First-principles data

1. KAuPaTe4 in P21/m: r2SCAN+rVV10 EFG Vzz (K) 0.81 ×10²¹ V/m², EFG asymmetry parameter η at the K site 0.35, K quadrupolar coupling constant CQ (absolute value) 1.18 MHz, highest K NQR frequency 0.604 MHz
2. RbAgCoBr5 in #15: r2SCAN+U+rVV10 EFG Vzz (Rb) 2.53 ×10²¹ V/m², EFG asymmetry parameter η at the Rb site 0.20, Rb quadrupolar coupling constant CQ (absolute value) 8.16 MHz, highest Rb NQR frequency 4.11 MHz, EFG Vzz (Ag) -4.19 ×10²¹ V/m², EFG asymmetry parameter η at the Ag site 0.60
3. C7H5MgNO5 in #14: r2SCAN+rVV10 EFG Vzz (N) -8.74 ×10²¹ V/m², EFG asymmetry parameter η at the N site 0.26, N quadrupolar coupling constant CQ (absolute value) 4.32 MHz, highest N NQR frequency 3.52 MHz, EFG Vzz (Mg) -0.43 ×10²¹ V/m², EFG asymmetry parameter η at the Mg site 0.66
4. Ba2Zn3In2 in #12: r2SCAN meta-GGA EFG Vzz (Ba) -4.31 ×10²¹ V/m², EFG asymmetry parameter η at the Ba site 0.79, Ba quadrupolar coupling constant CQ (absolute value) 24.6 MHz, highest Ba NQR frequency 13.5 MHz, EFG Vzz (In) 6.63 ×10²¹ V/m², EFG asymmetry parameter η at the In site 0.53
5. Cs2SnI3Cl in #71: r2SCAN+rVV10 EFG Vzz (Cl) 10.9 ×10²¹ V/m², EFG asymmetry parameter η at the Cl site 0.12, Cl quadrupolar coupling constant CQ (absolute value) 21.5 MHz, highest Cl NQR frequency 10.8 MHz
6. WRh2Pt4 in #12: r2SCAN meta-GGA EFG Vzz (W) -2.62 ×10²¹ V/m², EFG Vzz (Rh) -3.28 ×10²¹ V/m², EFG asymmetry parameter η at the Rh site 0.46
7. Na4CoTeO6 in #13: r2SCAN+U EFG Vzz (Co) 10.5 ×10²¹ V/m², EFG asymmetry parameter η at the Co site 0.61, Co quadrupolar coupling constant CQ (absolute value) 106 MHz, highest Co NQR frequency 21.9 MHz, EFG Vzz (Te) 0.79 ×10²¹ V/m², EFG asymmetry parameter η at the Te site 0.75
8. Sc2MgZn8 in #71: r2SCAN meta-GGA EFG Vzz (Sc) 1.12 ×10²¹ V/m², EFG asymmetry parameter η at the Sc site 0.52, Sc quadrupolar coupling constant CQ (absolute value) 5.97 MHz, highest Sc NQR frequency 1.24 MHz, EFG Vzz (Mg) 0.69 ×10²¹ V/m², EFG asymmetry parameter η at the Mg site 0.43
9. Sr2Co(SeO3)2Cl2 in P21/c: r2SCAN+U EFG Vzz (Sr) -5.16 ×10²¹ V/m², EFG asymmetry parameter η at the Sr site 0.71, Sr quadrupolar coupling constant CQ (absolute value) 38.0 MHz, highest Sr NQR frequency 6.07 MHz, EFG Vzz (Co) -8.36 ×10²¹ V/m², EFG asymmetry parameter η at the Co site 0.98
10. BaRhAuP in #129: r2SCAN meta-GGA EFG Vzz (Ba) -14.7 ×10²¹ V/m², EFG asymmetry parameter η at the Ba site 0.00, Ba quadrupolar coupling constant CQ (absolute value) 84.1 MHz, highest Ba NQR frequency 42.0 MHz, EFG asymmetry parameter η at the Rh site 0.00
11. CaTaAsO6 in #163: r2SCAN meta-GGA EFG Vzz (Ca) -0.83 ×10²¹ V/m², EFG asymmetry parameter η at the Ca site 0.00, Ca quadrupolar coupling constant CQ (absolute value) 0.817 MHz, highest Ca NQR frequency 0.175 MHz, EFG Vzz (Ta) 21.2 ×10²¹ V/m², EFG asymmetry parameter η at the Ta site 0.00
12. Ca2PtGe2 in P4/mbm: r2SCAN meta-GGA EFG Vzz (Ca) 1.44 ×10²¹ V/m², EFG asymmetry parameter η at the Ca site 0.90, Ca quadrupolar coupling constant CQ (absolute value) 1.42 MHz, highest Ca NQR frequency 0.278 MHz, EFG Vzz (Ge) -12.4 ×10²¹ V/m², EFG asymmetry parameter η at the Ge site 0.50
13. Mg5Au6Ge in #65: r2SCAN meta-GGA EFG Vzz (Ge) 2.05 ×10²¹ V/m², EFG asymmetry parameter η at the Ge site 0.16, Ge quadrupolar coupling constant CQ (absolute value) 9.71 MHz, highest Ge NQR frequency 1.62 MHz
14. PbMnH2Cl8 in #12: r2SCAN+U+rVV10 EFG Vzz (H) 1.33 ×10²¹ V/m², EFG asymmetry parameter η at the H site 0.08, H quadrupolar coupling constant CQ (absolute value) 0.092 MHz, highest H NQR frequency 0.071 MHz
15. AgGa2Sn in #15: r2SCAN meta-GGA EFG Vzz (Sn) 8.48 ×10²¹ V/m², EFG asymmetry parameter η at the Sn site 0.18
16. AgCrTiS4 in Cm: r2SCAN meta-GGA EFG Vzz (Ag) -2.35 ×10²¹ V/m², EFG asymmetry parameter η at the Ag site 0.07, EFG Vzz (Cr) 1.00 ×10²¹ V/m², EFG asymmetry parameter η at the Cr site 0.43, Cr quadrupolar coupling constant CQ (absolute value) 3.64 MHz, highest Cr NQR frequency 1.88 MHz
17. Ba2MnO3 in #15: r2SCAN+U EFG Vzz (Mn) -4.06 ×10²¹ V/m², EFG asymmetry parameter η at the Mn site 0.75, Mn quadrupolar coupling constant CQ (absolute value) 32.4 MHz, highest Mn NQR frequency 8.93 MHz
18. PrCoGe in #129: r2SCAN meta-GGA EFG Vzz (Co) -2.37 ×10²¹ V/m², EFG asymmetry parameter η at the Co site 0.29, Co quadrupolar coupling constant CQ (absolute value) 24.0 MHz, highest Co NQR frequency 5.11 MHz, EFG Vzz (Ge) 1.23 ×10²¹ V/m², EFG asymmetry parameter η at the Ge site 0.65
19. NaInOSe in #26: r2SCAN meta-GGA EFG Vzz (Se) -21.3 ×10²¹ V/m², EFG asymmetry parameter η at the Se site 0.45
20. Sc4MnRh5 in #123: r2SCAN meta-GGA EFG Vzz (Mn) 0.31 ×10²¹ V/m², EFG asymmetry parameter η at the Mn site 0.00, Mn quadrupolar coupling constant CQ (absolute value) 2.49 MHz, highest Mn NQR frequency 0.748 MHz
21. ScPd5Cu2 in #55: r2SCAN meta-GGA EFG Vzz (Sc) 1.19 ×10²¹ V/m², EFG asymmetry parameter η at the Sc site 0.54, Sc quadrupolar coupling constant CQ (absolute value) 6.32 MHz, highest Sc NQR frequency 1.31 MHz, EFG Vzz (Cu) -1.56 ×10²¹ V/m², EFG asymmetry parameter η at the Cu site 0.57
22. NiAuBi3 in #12: r2SCAN meta-GGA EFG Vzz (Ni) -0.62 ×10²¹ V/m², EFG asymmetry parameter η at the Ni site 0.11, Ni quadrupolar coupling constant CQ (absolute value) 2.44 MHz, highest Ni NQR frequency 1.22 MHz
23. La2Cu3AuAs4 in #115: r2SCAN meta-GGA EFG Vzz (La) -0.77 ×10²¹ V/m², EFG asymmetry parameter η at the La site 0.90, La quadrupolar coupling constant CQ (absolute value) 3.83 MHz, highest La NQR frequency 0.749 MHz
24. Mg3Rh3Bi in #166: r2SCAN meta-GGA EFG Vzz (Bi) 15.6 ×10²¹ V/m², EFG asymmetry parameter η at the Bi site 0.00, Bi quadrupolar coupling constant CQ (absolute value) 159 MHz, highest Bi NQR frequency 26.5 MHz